Simulation summary

compound; theory; specific interface energy γi [J/m²]
interface between Rh2Si and Si(110), with interfacial Y; r²SCAN; -0.47